crystal	space group	case	functional	result
RhV7	Im-3m, cubic	-	PET-OMAD-S (machine-learned potential)	Hill shear modulus 50.54 GPa; Hill-averaged Young's modulus 139.4 GPa; C11 312.2 GPa; C12 132.6 GPa; C44 33.71 GPa; νH 0.379
N2S3Cl2	P21	sheet, 2 layers	r²SCAN+D4	energy of cleavage 0.26 J/m²